Within r2SCAN meta-GGA, Ga4SnO8 (C2/m, monoclinic) is found to have an isochoric heat capacity CV at T = 50 K of 27 J/(mol K), an isochoric heat capacity CV at T = 100 K of 90 J/(mol K), an isochoric heat capacity CV at T = 200 K of 183 J/(mol K), an isochoric heat capacity CV at T = 298 K of 238 J/(mol K), an isochoric heat capacity CV at T = 600 K of 296 J/(mol K) and an isochoric heat capacity CV at T = 1000 K of 313 J/(mol K). LaSc2Pd4Al (R-3m, rhombohedral) was studied in r2SCAN meta-GGA, where its energy above hull (E_hull) equals 56 meV/atom, its atomization energy per atom equals 4.86 eV/atom, its electronic DOS g(EF) equals 0.61 per eV per atom, its unrenormalized Sommerfeld coefficient γ0 equals 11.52 mJ/(mol K²) and its theoretical density equals 7.29 g/cc. Within PBEsol+DMFT, V2MoSe6 (P-6m2) is found to have an electronic specific heat coefficient of 30.096 mJ/(mol K²). Within r²SCAN+rVV10, Ba2InTeSe5 (Cmc21, orthorhombic) is found to have an energy above hull (E_hull) of 45 meV/atom, an atomization energy per atom of 3.85 eV/atom, an electronic DOS g(EF) of 0.07 per eV per atom, an unrenormalized Sommerfeld coefficient γ0 of 1.44 mJ/(mol K²), a theoretical density of 5.53 g/cc and a ΔEf with SOC of -1.276 eV/atom. Within PET-OMat corrected by r²SCAN, by thermodynamic integration, pyrochlore Tm2Ge2O7 is found to have a melting temperature of 1895 K, a ΔH_fus (DFT-corrected potential) of 195 kJ/mol and a volume change on melting (DFT-corrected potential) of 16.9 %. Sr2Pt3GeSi4 (P-4m2, tetragonal) was studied in r2SCAN meta-GGA, where its energy above hull (E_hull) equals 40 meV/atom, its atomization energy per atom equals 5.13 eV/atom, its electronic DOS g(EF) equals 0.38 per eV per atom, its unrenormalized Sommerfeld coefficient γ0 equals 9.0 mJ/(mol K²), its theoretical density equals 8.43 g/cc and its ΔEf with SOC equals -0.798 eV/atom. Within r2SCAN meta-GGA, Ba2Y(CO3)2F3 (Pbcn, orthorhombic) is found to have a phonon contribution to the entropy (T = 50 K) of 27 J/(mol K), a phonon contribution to the entropy (T = 100 K) of 90 J/(mol K), a phonon contribution to the entropy (T = 200 K) of 213 J/(mol K), a phonon contribution to the entropy (T = 298 K) of 307 J/(mol K), a phonon contribution to the entropy (T = 600 K) of 501 J/(mol K) and a phonon contribution to the entropy (T = 1000 K) of 664 J/(mol K). La2RuCo3 (P63/mmc) was studied in PBEsol+DMFT, where its electronic specific heat coefficient equals 16.452 mJ/(mol K²). Within r²SCAN+rVV10, HgNO2 (P21/c, monoclinic) is found to have an isochoric heat capacity CV at T = 50 K of 1.01 k_B per atom, an isochoric heat capacity CV at T = 100 K of 1.58 k_B per atom, an isochoric heat capacity CV at T = 200 K of 2.02 k_B per atom, an isochoric heat capacity CV at T = 298 K of 2.23 k_B per atom, an isochoric heat capacity CV at T = 600 K of 2.62 k_B per atom and an isochoric heat capacity CV at T = 1000 K of 2.84 k_B per atom. Within r2SCAN meta-GGA, La2FeRuAs2O2 (P-4m2) is found to have an energy above hull (E_hull) of 40 meV/atom, an atomization energy per atom of 5.79 eV/atom, an electronic DOS g(EF) of 0.07 per eV per atom, an unrenormalized Sommerfeld coefficient γ0 of 1.28 mJ/(mol K²) and a theoretical density of 7.06 g/cc. Within PBEsol+DMFT, β-CoAl ([110], [001] shear strain component = +2.4%) is found to have an electronic specific heat coefficient of 2.136 mJ/(mol K²). Within PBEsol+DMFT, Hf4TiC2N3 (Immm, orthorhombic) is found to have an electronic specific heat coefficient of 9.04 mJ/(mol K²). CaZr2Zn6 (P6/mmm, hexagonal) was studied in r2SCAN meta-GGA, where its energy above hull (E_hull) equals 58 meV/atom, its atomization energy per atom equals 2.77 eV/atom, its electronic DOS g(EF) equals 0.37 per eV per atom, its unrenormalized Sommerfeld coefficient γ0 equals 7.83 mJ/(mol K²) and its theoretical density equals 6.34 g/cc. Within r2SCAN meta-GGA, Mg4Ni2Sn5 (P2/m, monoclinic) is found to have an energy above hull (E_hull) of 139 meV/atom, an atomization energy per atom of 3.03 eV/atom, an electronic DOS g(EF) of 0.34 per eV per atom, an unrenormalized Sommerfeld coefficient γ0 of 8.7 mJ/(mol K²), a theoretical density of 5.87 g/cc and a ΔEf with SOC of -0.081 eV/atom. WNiCuAl (F-43m, cubic) was studied in r2SCAN meta-GGA, where its minimum optical phonon frequency ω_min at the Γ point (imaginary modes negative) equals 141.3 cm⁻¹, its mean coefficient of linear thermal expansion at T = 300 K equals 10.64 ppm/°C, its Grüneisen constant γ at 300 K equals 2.198, its isobaric heat capacity Cp at T = 300 K equals 97.76 J/(mol K) and its standard entropy at 298.15 K equals 143.80 J/(mol K). Within r2SCAN meta-GGA, BaMg2Si2O7 (C2/c, monoclinic) is found to have a phonon contribution to the entropy (T = 50 K) of 17 J/(mol K), a phonon contribution to the entropy (T = 100 K) of 56 J/(mol K), a phonon contribution to the entropy (T = 200 K) of 139 J/(mol K), a phonon contribution to the entropy (T = 298 K) of 211 J/(mol K), a phonon contribution to the entropy (T = 600 K) of 377 J/(mol K) and a phonon contribution to the entropy (T = 1000 K) of 518 J/(mol K). Within r2SCAN meta-GGA, CsNaAu (I4/mmm, tetragonal) is found to have an energy above hull (E_hull) of 15 meV/atom, an atomization energy per atom of 1.98 eV/atom, an electronic DOS g(EF) of 0.35 per eV per atom, an unrenormalized Sommerfeld coefficient γ0 of 2.49 mJ/(mol K²), a theoretical density of 5.14 g/cc and a ΔEf with SOC of -0.233 eV/atom. Within r2SCAN meta-GGA, La2Pd5Pt (Pbam, orthorhombic) is found to have an energy above hull (E_hull) of 15 meV/atom, an atomization energy per atom of 5.10 eV/atom, an electronic DOS g(EF) of 0.24 per eV per atom, an unrenormalized Sommerfeld coefficient γ0 of 4.64 mJ/(mol K²), a theoretical density of 11.23 g/cc and a ΔEf with SOC of -0.828 eV/atom. Within r2SCAN meta-GGA, CoGe2 (Pnnm) is found to have an energy above hull (E_hull) of 144 meV/atom, an atomization energy per atom of 4.09 eV/atom, an electronic DOS g(EF) of 0.24 per eV per atom, an unrenormalized Sommerfeld coefficient γ0 of 1.68 mJ/(mol K²) and a theoretical density of 7.33 g/cc. Experimentally, CoGe2 (face-centered orthorhombic) has a density of 7.5 g/cm³. Ge14Te39Se47 glass was studied in r²SCAN+rVV10 (remark: a learned potential made the glass), where its vibrational entropy at 300 K equals 5.47 k_B per atom and its ZPE equals 22.7 meV/atom. Ir3In7 (Im-3m, cubic) was studied in r2SCAN meta-GGA, where its energy above hull (E_hull) equals 20 meV/atom, its atomization energy per atom equals 4.07 eV/atom, its electronic DOS g(EF) equals 0.40 per eV per atom, its unrenormalized Sommerfeld coefficient γ0 equals 9.4 mJ/(mol K²), its theoretical density equals 10.87 g/cc and its ΔEf with SOC equals -0.250 eV/atom. Within PBEsol+DMFT, TiRu4In (F-43m, cubic) is found to have an electronic specific heat coefficient of 16.200 mJ/(mol K²). Ag3Zn4Ga2 (P3m1) was studied in r2SCAN meta-GGA, where its energy above hull (E_hull) equals 70 meV/atom, its atomization energy per atom equals 2.21 eV/atom, its electronic DOS g(EF) equals 0.26 per eV per atom, its unrenormalized Sommerfeld coefficient γ0 equals 5.49 mJ/(mol K²) and its theoretical density equals 8.29 g/cc. Ho2Te4O11 (C2/c, monoclinic) was studied in r2SCAN meta-GGA, where its isochoric heat capacity CV at T = 50 K equals 71 J/(mol K), its isochoric heat capacity CV at T = 100 K equals 165 J/(mol K), its isochoric heat capacity CV at T = 200 K equals 277 J/(mol K), its isochoric heat capacity CV at T = 298 K equals 333 J/(mol K), its isochoric heat capacity CV at T = 600 K equals 394 J/(mol K) and its isochoric heat capacity CV at T = 1000 K equals 413 J/(mol K).